First-principles data

## bilayer with molybdenum disulfide on top of molybdenum ditelluride
r2SCAN+rVV10 with HSE06 band edges results
remark: this method failed a lab check: barrier for holes
VBO (MoTe₂ − MoS₂): 1.10 eV

## AgS₂Sc (P3̄m1, No. 164), Zr-for-Sc substitution (ZrSc), in the growth that favours it most
r2SCAN with HSE06 band edges results
remark: further charges may be stable
formation energy E_f of the defect with charge +1 for a Fermi level at the top of the valence band: -0.55 eV
formation energy E_f of the defect with charge 0 for a Fermi level at the top of the valence band: 1.37 eV